Pd<sub>7</sub>Pt<sub>6</sub>Cu<sub>19</sub> intermetallic (P4/mmm); r2SCAN; unit-cell volume 417.0 Å³; number of formula units Z 1; volume per atom 13.03 Å³
Hg<sub>3</sub>AsS<sub>4</sub>Cl (P6<sub>3</sub>mc); RPBE (remark: it relaxed far from the starting structure); unit-cell volume 641.9 Å³; number of formula units Z 2
TeGeO<sub>4</sub> (Cmmm); SevenNet-l3i5 (machine-learned potential); unit-cell volume 144.7 Å³; number of formula units Z 2
Sc<sub>2</sub>Sn<sub>3</sub>Bi intermetallic (I4<sub>1</sub>/amd); r2SCAN; unit-cell volume 592.6 Å³; number of formula units Z 4
ordered Sc<sub>0.25</sub>In<sub>0.5</sub>Al<sub>0.25</sub>N (C2/m); MACE-MPA-0 (machine-learned potential); unit-cell volume (16 atoms) 184.3 Å³
inyoite (CaB<sub>3</sub>O<sub>3</sub>(OH)<sub>5</sub>·4H<sub>2</sub>O); HSE06+D3; unit-cell volume (Z = 4) 952.4 Å³
SnGeS2 (Pmn21); LDA; unit-cell volume (8 atoms) 167.7 Å³
CaSO<sub>4</sub> (I4<sub>1</sub>/amd); PET-OMAD-S (machine-learned potential); unit-cell volume 294.8 Å³; number of atoms in the cell 24; volume per atom 12.29 Å³